{"formula": "GaIn5N4As2", "sg": "Cm, #8", "case": "neutral Ga self-interstitial, calculated in a cell of 24 atoms", "xc": "r2SCAN", "largest shift of a host atom [Å]": 0.277}
{"formula": "MoW3S7Se", "sg": "Pm, #6", "case": "neutral W self-interstitial, calculated in a cell of 24 atoms", "xc": "r2SCAN+rVV10", "remark": "doubtful: the cells may differ in a second way, such as a distortion that only some of them made, so their differences needn't come from the stated change", "largest shift of a host atom [Å]": 1.079}